According to r²SCAN+rVV10, Cs2ReO2Cl4 in I4/mmm has an electron density-of-states effective mass of 11 m_0, an effective density of states in the conduction band at room temperature of 9.5e+20 cm⁻³, a spacing of the two lowest conduction bands in the spin channel of the CBM of 1.31 eV, a hole mass of 5.3 m_0, a hole DOS mass mdh of 4.9 m_0 and an effective density of states for holes at room temperature of 2.7e+20 cm⁻³.